{"compound": "Tl2VBr4", "space_group": "#55", "method": "DFT-HSE06", "theoretical direct band gap [eV]": 2.11, "theoretical Eg^SOC [eV]": 1.81}
{"compound": "K3PdIn3O8", "space_group": "R-3m", "method": "DFT-HSE06", "theoretical direct band gap [eV]": 3.57, "theoretical Eg^SOC [eV]": 3.08}
{"compound": "CsGaH4", "space_group": "#137", "method": "DFT-HSE06", "theoretical direct band gap [eV]": 5.74, "theoretical Eg^SOC [eV]": 5.71}
{"compound": "HfGeO4", "space_group": "I41/a", "method": "DFT-HSE06", "theoretical direct band gap [eV]": 6.36, "theoretical Eg^SOC [eV]": 6.20}
{"compound": "Ba3PaRu2O9", "space_group": "#164", "method": "DFT-HSE06", "theoretical direct band gap [eV]": 0.91}
{"compound": "CsCuFe2Br8", "space_group": "#12", "method": "DFT-HSE06", "theoretical direct band gap [eV]": 1.85}
{"compound": "SrGe2As2", "space_group": "#166", "method": "DFT-HSE06", "theoretical direct band gap [eV]": 0.14, "theoretical Eg^SOC [eV]": 0.09, "theoretical direct band gap with SOC [eV]": 0.12}
{"compound": "Mg2Co3O8", "space_group": "#2", "method": "DFT-HSE06", "theoretical direct band gap [eV]": 2.55}
{"compound": "RbLuGeS3", "space_group": "#11", "method": "DFT-HSE06", "theoretical direct band gap [eV]": 1.85, "theoretical Eg^SOC [eV]": 1.75}
{"compound": "C15H26Br2N2Zn", "space_group": "#1", "method": "DFT-HSE06", "theoretical direct band gap [eV]": 6.08, "theoretical Eg^SOC [eV]": 6.00}
{"compound": "TlFeO3", "space_group": "#62", "method": "DFT-HSE06", "theoretical direct band gap [eV]": 1.89, "theoretical Eg^SOC [eV]": 1.51}
{"compound": "PbCdGeO5", "space_group": "#15", "method": "DFT-HSE06", "theoretical direct band gap [eV]": 2.32, "theoretical Eg^SOC [eV]": 2.27, "theoretical direct band gap with SOC [eV]": 2.33}
{"compound": "β-silver gallium oxide", "method": "DFT-HSE06", "theoretical direct band gap [eV]": 1.90, "calculated density [g/cm^3]": 6.30, "energy relative to competing phases [meV/atom]": 43, "observed": "band gap 2.18 eV (β, cristobalite structure)"}
{"compound": "BaY2Si2O7F2", "space_group": "#2", "method": "GW (G₀W₀@r2SCAN)", "theoretical direct band gap [eV]": 8.18, "quasiparticle weight at the valence band maximum": 0.79, "quasiparticle residue at the bottom of the conduction band": 0.86, "theoretical Eg^SOC [eV]": 8.18, "theoretical direct band gap with SOC [eV]": 8.18}
{"compound": "Ba2CeTcO6", "space_group": "#225", "method": "DFT-HSE06", "theoretical direct band gap [eV]": 2.50}
{"compound": "Zn3BeS4", "space_group": "#215", "method": "DFT-HSE06", "theoretical direct band gap [eV]": 4.02, "theoretical Eg^SOC [eV]": 4.00}
{"compound": "double perovskite Sr2NdTaO6", "method": "DFT-HSE06", "remark": "4f levels left out", "theoretical direct band gap [eV]": 5.44, "theoretical Eg^SOC [eV]": 5.23, "theoretical direct band gap with SOC [eV]": 5.34}
{"compound": "Eu4N2HBr", "space_group": "#166", "method": "DFT-HSE06", "theoretical direct band gap [eV]": 0.68}
{"compound": "MgCl2·H2O", "space_group": "#62", "method": "DFT-HSE06", "theoretical direct band gap [eV]": 7.07, "theoretical Eg^SOC [eV]": 7.04}
{"compound": "Ba2SmInTe5", "space_group": "#36", "system": "geometry: r2SCAN-rVV10", "method": "G₀W₀@r2SCAN", "remark": "4f levels left out", "theoretical direct band gap [eV]": 1.73}
{"compound": "Pb3TeO6", "space_group": "#148", "method": "DFT-HSE06", "theoretical direct band gap [eV]": 3.35, "theoretical Eg^SOC [eV]": 3.01, "theoretical direct band gap with SOC [eV]": 3.18}
{"compound": "gamma-BiB3O6", "space_group": "P21/c", "method": "DFT-HSE06", "theoretical direct band gap [eV]": 4.84}
{"compound": "silver tetraiodozincate", "space_group": "#121", "method": "DFT-HSE06", "theoretical direct band gap [eV]": 3.18, "theoretical Eg^SOC [eV]": 2.87, "theoretical direct band gap with SOC [eV]": 2.87}
{"compound": "As2P", "space_group": "Cm", "method": "DFT-HSE06", "theoretical direct band gap [eV]": 0.74, "theoretical Eg^SOC [eV]": 0.66}
{"compound": "RbCuMnS2", "space_group": "#119", "method": "DFT-HSE06", "theoretical direct band gap [eV]": 3.09}
{"compound": "Na2BaSnO4", "space_group": "I-42m", "method": "DFT-r2SCAN", "theoretical direct band gap [eV]": 3.22, "theoretical Eg^SOC [eV]": 3.22}
{"compound": "AuInO2", "space_group": "#166", "method": "DFT-HSE06", "theoretical direct band gap [eV]": 2.52}
{"compound": "KIBr", "space_group": "#12", "method": "r2SCAN+rVV10", "theoretical direct band gap [eV]": 2.14, "theoretical Eg^SOC [eV]": 1.99}
{"compound": "HfZrPd2Sn2", "space_group": "#6", "method": "DFT-HSE06", "theoretical direct band gap [eV]": 0.61, "theoretical Eg^SOC [eV]": 0.59, "theoretical direct band gap with SOC [eV]": 0.59}
{"compound": "Ca3Cu3(AsO4)4", "space_group": "#14", "method": "DFT-HSE06", "theoretical direct band gap [eV]": 4.09}
{"compound": "YSc2N3", "space_group": "#164", "method": "DFT-HSE06", "theoretical direct band gap [eV]": 1.77}
{"compound": "gamma-copper(I) iodide", "space_group": "#216", "method": "DFT-HSE06", "theoretical direct band gap [eV]": 2.60, "observed": "band gap 3.0 eV (approximate)"}